Simulation summary

titanium vanadium boride TiVB$_{4}$ in P6/mmm
functional: r2SCAN
volume of the conventional unit cell (6 atoms): 48.72 Å³
volume per atom: 8.120 Å³

beryllium mercury cadmium sulfide BeHgCd$_{2}$S$_{4}$ in R3m
functional: SevenNet-l3i5 (machine-learned potential)
volume of the conventional unit cell (hexagonal axes, 24 atoms): 560.8 Å³